DFT results

With PBEsol+DMFT, we obtain for monoclinic IrMn<sub>3</sub>Ag<sub>2</sub> intermetallic [#6] (-1% (001) biaxial strain) a computed band gap of 0.00 eV.
Calculations on Ca2LaGeS4Cl3 [Cmc21] with HSE06 yield a computed band gap of 3.57 eV.
With HSE06, we obtain for cubic Rb<sub>2</sub>BaSiO<sub>4</sub> [#198] a computed band gap of 5.54 eV.
Calculations on BaZnPb [P63/mmc] with HSE06 yield a computed band gap of 0.00 eV.